DFT results

Li2IrSi3 in P63/mmc
functional: DFT (r2SCAN)
relative increase in electrical resistivity with temperature at 300 K: 0.40 % per K
volume resistivity at 77 K: 3.5 μΩ-cm
current-weighted carrier mean free path ℓ (300 K): 5.9 nm
transport relaxation time τ_tr (Drude model, 300 K): 8.5 fs
electronic thermal conductivity from the Wiedemann–Franz law at 300 K: 23 W/(m K)
plasma frequency: 4.2 eV

Y-Cd compound YCd3 in No. 63
functional: DFT (r2SCAN)
relative increase in electrical resistivity with temperature at 300 K: 0.34 % per K
volume resistivity at 77 K: 4.0 μΩ-cm
resistivity of a 8 nm nanowire along the most favorable of the three axes at 300 K: 26 μΩ-cm
current-weighted carrier mean free path ℓ (300 K): 9.0 nm
transport relaxation time τ_tr (Drude model, 300 K): 12 fs
electronic thermal conductivity from the Wiedemann–Franz law at 300 K: 38 W/(m K)

Ti4As3 in I-43d
functional: DFT (r2SCAN)
relative increase in electrical resistivity with temperature at 300 K: 0.37 % per K
volume resistivity at 77 K: 15 μΩ-cm
resistivity of a 8 nm nanowire along the most favorable of the three axes at 300 K: 140 μΩ-cm
current-weighted carrier mean free path ℓ (300 K): 1.7 nm
transport relaxation time τ_tr (Drude model, 300 K): 5.9 fs
electronic thermal conductivity from the Wiedemann–Franz law at 300 K: 6.2 W/(m K)

LaNi2Al5 in Immm
functional: DFT (r2SCAN)
relative increase in electrical resistivity with temperature at 300 K: 0.38 % per K
volume resistivity at 77 K: 1.5 μΩ-cm
resistivity of a 8 nm nanowire along the most favorable of the three axes at 300 K: 26 μΩ-cm
current-weighted carrier mean free path ℓ (300 K): 15 nm
transport relaxation time τ_tr (Drude model, 300 K): 18 fs
electronic thermal conductivity from the Wiedemann–Franz law at 300 K: 64 W/(m K)